formula; symmetry; system; method; remark; result
(210) ZnHf surface; #221; -; r²SCAN; -; WF 4.05 eV
IrBa6P2Br3; #12; T = 300 K; r2SCAN+rVV10; -; "κ_L ∥ a (within one 100 nm grain) 1.3 W/m-K; intragranular κ_lat along the b axis (grain size 100 nm) 1.2 W/m-K; intragrain lattice thermal conductivity along c for a grain size of 100 nm 0.89 W/m-K"
Al8ZnNi6; #148; Cd dopant on an Al site (CdAl) (11-fold site), 1 in every 16 substituted; r2SCAN+rVV10; -; substitution energy E_sub 1.53 eV
K2PuPd3H12; R-3m; -; r²SCAN; -; N(E_F) with SOC 0.18 per eV per atom
Mo2WTa3; #123; -; r²SCAN; -; ρλ product along [001] 8.076 10⁻¹⁶ Ω m²
Rb3Cl2F; Immm; -; r2SCAN+rVV10; -; "energy above hull (E_hull) 49 meV/atom; cohesive energy per atom 3.44 eV/atom; density 3.16 g/cm^3"
Al2Mg6La; #123; -; r²SCAN; -; N(E) within ~0.2 eV of E_F 0.341 states/eV per atom
Pd3NdS4; #223; -; r²SCAN; -; "lightness (L*) 69; a* 4; b* value 2; C*_ab 5"
Cu2CoMn3P6O24; #1; -; r2SCAN+U; -; "average atomic basin volume of copper from Bader analysis 10.4 Å³; average atomic basin volume of cobalt from Bader analysis 7.5 Å³; average atomic basin volume of manganese from Bader analysis 6.9 Å³; average atomic basin volume of phosphorus from Bader analysis 2.8 Å³; average atomic basin volume of oxygen from Bader analysis 14.6 Å³"
SnNiSe4; #74; -; r²SCAN; -; "interband imaginary permittivity ε″ at 3 eV 7.9; interband imaginary permittivity ε″ at 5 eV 7.5"
Zr2MoAu; Fm-3m; +2% biaxial strain in the (001) plane; HISS; without LO-TO splitting; highest phonon wavenumber at q = 0 (without LO–TO splitting) 206 1/cm
Sn2PdSr; #166; -; r²SCAN; -; heat of formation -0.69 eV/atom
RuW; #51; -; MS-PBEl; -; "N(E) within ~0.2 eV of E_F 1.034 states/eV per atom; average v_F 3.771 10⁵ m/s"
PdPt6Ti; #123; 5 GPa; rMS-RPBEl; -; average volume per atom 14.6 Å³/atom
Cr2Ge2O7; #12; -; HSE; -; largest magnitude of the magnetisation integrated over one Cr-centred atomic sphere 2.49 μ_B
GaNaK2As2; #72; -; r2SCAN+rVV10 shifted to the HSE06 gap; -; "index of refraction for a-polarized light (589 nm) 3.18; refractive index for 589 nm light polarised parallel to the b-axis 3.22; refractive index along the c axis at 589 nm 3.39"
SnAuYTe3; #11; -; r2SCAN+rVV10; -; "hole effective mass along the b axis 0.24 m0; hole effective mass at 19° from [10−1] 0.48 m0; hole effective mass at 9° from [101] 0.77 m0"
ZnPd3Ba4; #25; -; r²SCAN; -; "Ba 5d partial density of states at the Fermi level per eV per Ba atom 0.67; Pd 4d partial density of states at the Fermi level per eV per Pd atom 0.090; Zn 3d partial density of states at the Fermi level per eV per Zn atom 0.006"
Bi2Pd3O8; C2/m; -; r²SCAN; -; "hole effective mass at 21° from [101] 0.61 m0; hole effective mass at 18° from [10−1] 1.5 m0; hole effective mass along the b axis 3.9 m0"
AlCo3W2; #65; -; GGA-PBEsol; -; bulk modulus 267 GPa
zirconium tin carbide MAX phase; -; -; r2SCAN0; -; "C33 252 GPa; C44 107 GPa; C66 83.1 GPa"
Sn2ScTlCl8; #2; -; r2SCAN+rVV10; -; "principal EFG component V_zz at the Tl site -10.5 ×10²¹ V/m²; asymmetry parameter η of the Tl EFG tensor 0.18; principal EFG component V_zz at the Sc site 2.38 ×10²¹ V/m²; asymmetry parameter η of the Sc EFG tensor 0.72; magnitude of C_Q(Sc) 12.7 MHz; frequency of the uppermost Sc NQR line 2.57 MHz"
Al4GaN2P3; #119; (001) biaxial strain, ε = -1.2%; r²SCAN; -; minimum optical phonon frequency ω_min at the Γ point (imaginary modes negative) 96.37 1/cm
BaPtZn; Pnma; -; r²SCAN; -; "barium 5p occupation number per atom 6.0; centroid of the occupied Ba 5p PDOS (E_F = 0) -13.79 eV; platinum 5d occupation number per atom 9.5; centroid of the occupied Pt 5d PDOS (E_F = 0) -2.89 eV; zinc 3d occupation number per atom 10; centroid of the occupied Zn 3d PDOS (E_F = 0) -7.35 eV"